With PBEsol, we obtain for HfRh3 [Pm-3m] a unit cell volume of 59.06 Å³ and a number of atoms in the cell of 4.